compound  symmetry  theory  remark  net moment [μB per formula unit]
V5Mn6Si  Cmmm  PBEsol  -  0.74
infinite-layer LaNiO2  -  WC  doubtful  0.09
Br2Hf2Se  P63/mmc, #194  r2SCAN+D4  -  0.00
Li3TbTe3  R-3, #148  r2SCAN  4f moments left out  0.00
Ca3La2Ag3RhF18  P1  PBE0  -  0.00
Mn2SSe  P4mm, #99  LDA  -  0.00
Co2AgAl  P4/mmm  WC  another spin order may be lower  2.06
BiMgNiO6Rb  P312, #149  r2SCAN+rVV10  -  0.00